Simulation summary

AmAcB12 [#123]; r2SCAN meta-GGA; E above hull: 0.0 meV/atom; cohesion energy: 6.28 eV atom⁻¹; density of states at the Fermi level: 0.09 per eV per atom; unenhanced Sommerfeld coefficient γ: 2.9 mJ/(mol K²); crystal density: 6.85 g/cm^3; formation energy E_f calculated with spin–orbit coupling (SOC): -0.551 eV atom⁻¹
Sn5Co2Lu4 [#12]; PBEsol+DMFT; electronic specific heat coefficient C_el/T: 20.72 mJ/(mol K²)
V2CrSe2S4 [#7]; r²SCAN+rVV10; C_V,m at 50 K: 32.4 J/(mol K); C_V,m at 100 K: 98.1 J/(mol K); C_V,m at 200 K: 172.8 J/(mol K); C_V,m at 298 K: 198.0 J/(mol K); C_V,m at 600 K: 217.8 J/(mol K); C_V,m at 1000 K: 222.3 J/(mol K)
Ag2NiCa8 [#12]; r2SCAN meta-GGA; E above hull: 61 meV/atom; cohesion energy: 2.55 eV atom⁻¹; density of states at the Fermi level: 0.73 per eV per atom; unenhanced Sommerfeld coefficient γ: 18.9 mJ/(mol K²); crystal density: 2.67 g/cm^3
SnY3C [#221]; DFT (PBEsol); lowest q = 0 optical phonon frequency ν_opt (minus sign if imaginary): 105.6 1/cm; direction-averaged CLTE at 300 K: 8.376 ×10⁻⁶ K⁻¹; Grüneisen constant γ at 300 K: 1.318; constant-pressure heat capacity (Cp) at 300 K: 115.85 J/(mol K); entropy at 298.15 K: 164.95 J/(mol K)
CoPt3 [P4/mmm]; PBEsol+DMFT; electronic specific heat coefficient C_el/T: 57.56 mJ/(mol K²)
Rh6NbHf [#187]; r2SCAN meta-GGA; E above hull: 41 meV/atom; cohesion energy: 6.33 eV atom⁻¹; density of states at the Fermi level: 0.85 per eV per atom; unenhanced Sommerfeld coefficient γ: 15.92 mJ/(mol K²); crystal density: 12.5 g/cm^3; formation energy E_f calculated with spin–orbit coupling (SOC): -0.647 eV atom⁻¹
Pd2In with 6/16 substitution of Pd atoms by Cu; r2SCAN meta-GGA; excess volume relative to the pure elements: -10.75 %; Δ_fH: -0.3844 eV/atom; ΔE vs. competing phases: 0.0507 eV/atom
SnPdRh2 [#123]; r2SCAN meta-GGA; E above hull: 78 meV/atom; cohesion energy: 4.84 eV atom⁻¹; density of states at the Fermi level: 0.87 per eV per atom; unenhanced Sommerfeld coefficient γ: 8.20 mJ/(mol K²); crystal density: 11.63 g/cm^3; formation energy E_f calculated with spin–orbit coupling (SOC): -0.277 eV atom⁻¹
Bi4GaSr4 [#137]; r²SCAN+rVV10; E above hull: 31 meV/atom; cohesion energy: 3.23 eV atom⁻¹; density of states at the Fermi level: 0.44 per eV per atom; unenhanced Sommerfeld coefficient γ: 9.36 mJ/(mol K²); crystal density: 6.41 g/cm^3; formation energy E_f calculated with spin–orbit coupling (SOC): -0.917 eV atom⁻¹
Mo6SiAs [#200]; PBEsol+DMFT; electronic specific heat coefficient C_el/T: 10.296 mJ/(mol K²)
MgCa12Sr3 [#123]; r2SCAN meta-GGA; E above hull: 31 meV/atom; cohesion energy: 1.99 eV atom⁻¹; density of states at the Fermi level: 1.24 per eV per atom; unenhanced Sommerfeld coefficient γ: 46.9 mJ/(mol K²); crystal density: 1.82 g/cm^3